First-principles data

copper monobromide (P6422, hexagonal) by rev-vdW-DF2 -> cell volume V 124.4 Å³, number of atoms in the cell 6, volume per atom 20.74 Å³
CrTiSiC3 (P3m1) by r2SCAN meta-GGA -> cell volume V 69.25 Å³, number of atoms in the cell 6, volume per atom 11.54 Å³